First-principles data

crystal & space group & method & formation enthalpy [eV per atom] \\
\hline
1T-SiTe2 & P-3m1 & r2SCAN+D4 & 0.0 \\